DFT results

Pt3AuAl8 (Pm-3m) was studied in LAK, where its DOS within ~0.4 eV of E_F equals 0.351 states/eV per atom.
double perovskite LiLa2RuO6 (+1.2% equibiaxial strain in (001)) was studied in r2SCAN, where its distance from lanthanum to the furthest atom in its first coordination sphere equals 2.735 Å and its strain perpendicular to the (001) plane equals -0.893 %.
Within r2SCAN + SOC, RbInH4 (I41/a) is found to have a r²SCAN bandgap including SOC of 4.55 eV.
Within HSE06, ordered Mg0.5Cd0.5S0.75Se0.25 (R3m) is found to have a V/N of 24.9 Å^3/atom.
rhombohedral caesium germanium iodide was studied in r2SCAN+rVV10 and r2SCAN, where its mean energy of the longitudinal polar phonons equals 16 meV.
Within r2SCAN+rVV10 shifted to the HSE06 gap, C3H8NO5P (P21/c) is found to have a direct optical absorption onset E_onset at 1 μm⁻¹ of 7.23 eV, a calculated E_onset − E_g of 0.11 eV, a direct optical absorption onset E_onset at 10 μm⁻¹ of 8.12 eV, a direct absorption coefficient at 589 nm of 0.00 per μm and a maximum theoretical PV efficiency for a 0.5-micrometer-thick absorber (direct absorption only) of 0.0 %.
KCaCl3 (Pm-3m) was studied in r2SCAN+rVV10, where its number of electrons in occupied 3p states per K atom equals 6.0, its occupied K 3p band center relative to the valence band maximum equals -11.94 eV, its number of electrons in occupied 3p states per Cl atom equals 5.8 and its occupied Cl 3p band center relative to the valence band maximum equals -1.05 eV.
RbVO2(SeO4)·3H2O (P21) was studied in r2SCAN, where its V_zz(Rb) equals 3.04 ×10²¹ V/m², its EFG asymmetry parameter η at the Rb site equals 0.82, its abs(C_Q) for Rb equals 9.80 MHz, its maximum rubidium nuclear quadrupole resonance (NQR) frequency equals 5.42 MHz, its V_zz(V) equals -7.10 ×10²¹ V/m² and its EFG asymmetry parameter η at the V site equals 0.84.